Simulation summary

Mn4Co5 [I4/mmm, tetragonal] by LDA (remark: another spin order may be lower) => net magnetic moment 19.61 μB/formula unit
CrSiF6 [P-1] by r2SCAN+U (remark: the magnetic order is undecided) => net magnetic moment 4.0 μB/formula unit
Nd2PdGeRu2O12 [P312, trigonal] by r2SCAN+rVV10 (remark: 4f moments left out) => net magnetic moment 0.00 μB/formula unit
CrTa3Se6 [P6_322, hexagonal] by r²SCAN => net magnetic moment 3.08 μB/formula unit
W4Si3 [I4/mcm, tetragonal] by r²SCAN => net magnetic moment 0.00 μB/formula unit
Co2Pd2Ni3 [Cm] by HSE06 (remark: another spin order may be lower) => net magnetic moment 7.25 μB/formula unit
NaPt4Si4 [I422] by r²SCAN => net magnetic moment 0.00 μB/formula unit
Si2CS2 [I-4m2, tetragonal] by HSE06 => net magnetic moment 0.00 μB/formula unit
WMo2N6 [Cmcm] by r2SCAN+rVV10 => net magnetic moment 0.00 μB/formula unit
Li2Ti6Zn [I4/mmm] by r2SCAN+rVV10 => net magnetic moment 0.00 μB/formula unit
TlBiSeF2 [P3m1] by r2SCAN+rVV10 => net magnetic moment 0.00 μB/formula unit
Li2PtO2 [Immm] by HSE06+D3 => net magnetic moment 0.00 μB/formula unit